Computed values

1. CaZnF5 (space group C2/c): HSE06 hybrid DFT magnitude of the largest Zn magnetic moment within atomic spheres 0.34 Bohr magnetons, magnitude of the largest F magnetic moment within atomic spheres 0.20 Bohr magnetons
2. AmVSiO5 (space group P-1): HSE06 hybrid DFT magnitude of the largest Am magnetic moment within atomic spheres 5.36 Bohr magnetons, magnitude of the largest V magnetic moment within atomic spheres 1.47 Bohr magnetons
3. Ag5V12O32 (space group Cm): HSE06 hybrid DFT magnitude of the largest V magnetic moment within atomic spheres 0.25 Bohr magnetons
4. CrNbO4 (chromium niobate) (space group P2/c): HSE06 hybrid DFT magnitude of the largest Cr magnetic moment within atomic spheres 2.46 Bohr magnetons
5. SrPtGeO6 (space group P-31c): HSE06 hybrid DFT magnitude of the largest Pt magnetic moment within atomic spheres 0.58 Bohr magnetons, magnitude of the largest O magnetic moment within atomic spheres 0.19 Bohr magnetons
6. Tl3UCl7 (space group P1): HSE06 hybrid DFT magnitude of the largest U magnetic moment within atomic spheres 1.87 Bohr magnetons
7. Sr2Cu(SeO3)2Cl2 (space group P21/c): HSE06 hybrid DFT magnitude of the largest Cu magnetic moment within atomic spheres 0.77 Bohr magnetons
8. Sr2La2CoFeO8 (space group Pm): HSE06 hybrid DFT magnitude of the largest Fe magnetic moment within atomic spheres 3.87 Bohr magnetons, magnitude of the largest Co magnetic moment within atomic spheres 1.89 Bohr magnetons, magnitude of the largest O magnetic moment within atomic spheres 0.13 Bohr magnetons